DFT results

Task: estimate the r2SCAN result for NaCuPd2O4 in P42/mmc.
Answer: unit-cell volume (Z = 2) 173.8 Å³

Task: estimate the r2SCAN result for SrMo2O4 in P-1.
Answer: unit-cell volume (14 atoms) 181.0 Å³

Task: estimate the r²SCAN0 result for Na3VB6O13 in P212121.
Answer: unit-cell volume (Z = 4) 958.6 Å³

Q: What does SevenNet-l3i5 (machine-learned potential) give for MgSc2O4 in I4/mmm?
A: The unit-cell volume is 157.6 Å³ and the number of formula units Z is 2.

Q: What does PBEsol give for SnF2 in P41212?
A: The unit-cell volume is 209.2 Å³, the number of atoms in the cell is 12 and the volume per atom is 17.43 Å³.

Task: estimate the r²SCAN+rVV10 result for LiNbCoAl in F-43m.
Answer: unit-cell volume (16 atoms) 206.0 Å³ and volume per atom 12.87 Å³

Q: What does r2SCAN give for V2As4O15 in P21?
A: The unit-cell volume is 594.3 Å³ and the number of atoms in the cell is 42.

Task: estimate the PBEsol result for Ga3BP4 in P-4m2.
Answer: unit-cell volume (Z = 1) 141.9 Å³

Q: What does RPBE give for CaC2-type LuC2?
A: The unit-cell volume is 79.38 Å³ and the number of formula units Z is 2.

Task: estimate the HSE06 result for Ba2MgTeO6 in Fm-3m.
Answer: unit-cell volume (Z = 4) 534.3 Å³ and volume per atom 13.36 Å³

Q: What does EAM (force field) give for AgAuAl in Cmmm (remark: doubtful: it relaxed to a cell whose proportions differ from the given one's by over 8%)?
A: The unit-cell volume is 207.9 Å³ and the number of atoms in the cell is 12.

Q: What does PBEsol give for AgLiCdSiSe4 in I-4?
A: The unit-cell volume is 387.1 Å³, the number of formula units Z is 2 and the volume per atom is 24.20 Å³.